Calculated properties

Q: What does DFT (r2SCAN) give for MgGeP in P-3m1?
A: The 450 nm reflectance is 32 %, the 550 nm reflectance is 29 %, the 633 nm reflectance is 24 % and the 650 nm reflectance is 24 %.

Task: estimate the DFT (r2SCAN) result for barium indium gallium germanide (BaIn2GaGe) in Imm2.
Answer: 450 nm reflectance 63 %, 550 nm reflectance 58 %, 633 nm reflectance 60 % and 650 nm reflectance 60 %

Task: estimate the DFT (r2SCAN) result for sodium bismuth tin sulfide (NaBiSn2S4) in Fmm2.
Answer: 450 nm reflectance 46 %, 550 nm reflectance 43 %, 633 nm reflectance 41 % and 650 nm reflectance 41 %

Task: estimate the DFT (r2SCAN) result for Zr2CoZn in P4/mmm.
Answer: 450 nm reflectance 46 %, 550 nm reflectance 51 %, 633 nm reflectance 54 % and 650 nm reflectance 53 %

Task: estimate the DFT (r2SCAN) result for yttrium zinc germanide (YZnGe) in P6_3/mmc.
Answer: 450 nm reflectance 47 %, 550 nm reflectance 50 %, 633 nm reflectance 54 % and 650 nm reflectance 54 %

Task: estimate the DFT (r2SCAN) result for the Er-Hg compound ErHg3 in P6_3/mmc.
Answer: 450 nm reflectance 61 %, 550 nm reflectance 67 %, 633 nm reflectance 74 % and 650 nm reflectance 75 %

Task: estimate the DFT (r2SCAN) result for the Y-Mg-Ga compound YMg2Ga4 in C2/c.
Answer: 450 nm reflectance 59 %, 550 nm reflectance 56 %, 633 nm reflectance 56 % and 650 nm reflectance 56 %

Task: estimate the DFT (r2SCAN) result for the Hf-Ti-Mo compound HfTi2Mo in P4/mmm.
Answer: 450 nm reflectance 53 %, 550 nm reflectance 54 %, 633 nm reflectance 58 % and 650 nm reflectance 59 %

Q: What does DFT (r2SCAN) give for HfZn2Al in P4/mmm?
A: The 450 nm reflectance is 51 %, the 550 nm reflectance is 48 %, the 633 nm reflectance is 47 % and the 650 nm reflectance is 46 %.

Q: What does DFT (r2SCAN) give for magnesium iridium boride (MgIr3B) in R-3m?
A: The 450 nm reflectance is 52 %, the 550 nm reflectance is 50 %, the 633 nm reflectance is 59 % and the 650 nm reflectance is 61 %.

Q: What does DFT (r2SCAN) give for LaNiAgGa2 in P4/nmm?
A: The 450 nm reflectance is 47 %, the 550 nm reflectance is 56 %, the 633 nm reflectance is 62 % and the 650 nm reflectance is 62 %.

Task: estimate the DFT (r2SCAN) result for the Mg-Zn compound Mg5Zn3 in C2/m.
Answer: 450 nm reflectance 88 %, 550 nm reflectance 88 %, 633 nm reflectance 88 % and 650 nm reflectance 88 %

Q: What does DFT (r2SCAN) give for La2Pt4In5 in Fmmm?
A: The 450 nm reflectance is 45 %, the 550 nm reflectance is 47 %, the 633 nm reflectance is 54 % and the 650 nm reflectance is 54 %.

Task: estimate the DFT (r2SCAN) result for the Ag-In-Ga compound Ag4InGa2 in Cmmm.
Answer: 450 nm reflectance 72 %, 550 nm reflectance 73 %, 633 nm reflectance 72 % and 650 nm reflectance 72 %

Q: What does r2SCAN+rVV10 give for InSb2Te in P4/mmm?
A: The 450 nm reflectance is 71 %, the 550 nm reflectance is 67 %, the 633 nm reflectance is 72 % and the 650 nm reflectance is 71 %.

Task: estimate the DFT (r2SCAN) result for manganese cobalt zinc nitride (Mn2CoZnN) in P4/mmm.
Answer: 450 nm reflectance 40 %, 550 nm reflectance 45 %, 633 nm reflectance 50 % and 650 nm reflectance 51 %

Task: estimate the DFT (r2SCAN) result for the Sr-Hf-Ti-Ir compound SrHfTiIr2 in I-4m2.
Answer: 450 nm reflectance 45 %, 550 nm reflectance 45 %, 633 nm reflectance 47 % and 650 nm reflectance 47 %

Q: What does DFT (r2SCAN) give for the La-Mg-Ag compound LaMg5Ag4 in P4/mmm?
A: The 450 nm reflectance is 79 %, the 550 nm reflectance is 74 %, the 633 nm reflectance is 75 % and the 650 nm reflectance is 75 %.

Q: What does DFT (r2SCAN) give for ytterbium silver antimonide (YbAgSb) in Pnma?
A: The 450 nm reflectance is 49 %, the 550 nm reflectance is 44 %, the 633 nm reflectance is 41 % and the 650 nm reflectance is 40 %.

Q: What does DFT (r2SCAN) give for GdOs2Al2B in P4/mmm?
A: The 450 nm reflectance is 34 %, the 550 nm reflectance is 40 %, the 633 nm reflectance is 45 % and the 650 nm reflectance is 45 %.

Task: estimate the DFT (r2SCAN) result for neodymium nickel boride (Nd3Ni13B2) in P6/mmm.
Answer: 450 nm reflectance 56 %, 550 nm reflectance 61 %, 633 nm reflectance 63 % and 650 nm reflectance 63 %

Task: estimate the DFT (r2SCAN) result for scandium iridium boride (ScIr4B) in P6/mmm.
Answer: 450 nm reflectance 56 %, 550 nm reflectance 63 %, 633 nm reflectance 65 % and 650 nm reflectance 65 %

Q: What does DFT (r2SCAN) give for manganese nickel silicide (Mn2Ni3Si) in P6_3/mmc?
A: The 450 nm reflectance is 57 %, the 550 nm reflectance is 53 %, the 633 nm reflectance is 61 % and the 650 nm reflectance is 63 %.

Task: estimate the DFT (r2SCAN) result for the Sc-Cu-Zn-Ga compound Sc4CuZn2Ga in R-3m.
Answer: 450 nm reflectance 45 %, 550 nm reflectance 47 %, 633 nm reflectance 49 % and 650 nm reflectance 49 %

Task: estimate the DFT (r2SCAN) result for the Ca-Ru-Zn compound Ca2RuZn2 in Immm.
Answer: 450 nm reflectance 57 %, 550 nm reflectance 55 %, 633 nm reflectance 54 % and 650 nm reflectance 55 %

Q: What does DFT (r2SCAN) give for ytterbium manganese silicide (YbMn2Si2) in I4/mmm?
A: The 450 nm reflectance is 45 %, the 550 nm reflectance is 55 %, the 633 nm reflectance is 50 % and the 650 nm reflectance is 48 %.

Q: What does DFT (r2SCAN) give for the La-Ni-Au compound LaNi4Au in F-43m?
A: The 450 nm reflectance is 54 %, the 550 nm reflectance is 61 %, the 633 nm reflectance is 63 % and the 650 nm reflectance is 63 %.

Q: What does DFT (r2SCAN) give for the Sr-In-Ga compound SrInGa2 in Pnma?
A: The 450 nm reflectance is 58 %, the 550 nm reflectance is 58 %, the 633 nm reflectance is 57 % and the 650 nm reflectance is 56 %.

Task: estimate the DFT (r2SCAN) result for the Mg-Ti-Nb compound MgTiNb in P4/nmm.
Answer: 450 nm reflectance 56 %, 550 nm reflectance 55 %, 633 nm reflectance 69 % and 650 nm reflectance 69 %

Q: What does DFT (r2SCAN) give for Sr4CaB3N6 in Im-3m?
A: The 450 nm reflectance is 11 %, the 550 nm reflectance is 9 %, the 633 nm reflectance is 5 % and the 650 nm reflectance is 5 %.

Task: estimate the DFT (r2SCAN) result for Pd2As in P-62m.
Answer: 450 nm reflectance 48 %, 550 nm reflectance 56 %, 633 nm reflectance 60 % and 650 nm reflectance 61 %

Task: estimate the DFT (r2SCAN) result for the Ni-Cu-Be compound Ni3CuBe2 in P4/mmm.
Answer: 450 nm reflectance 57 %, 550 nm reflectance 63 %, 633 nm reflectance 65 % and 650 nm reflectance 65 %